{"formula": "HfTe2", "sg": "P-3m1", "case": "sheet, 2 layers", "xc": "DFT-LDA", "average DOS within approximately ±0.2 eV of the Fermi level [states/eV per atom]": 0.284}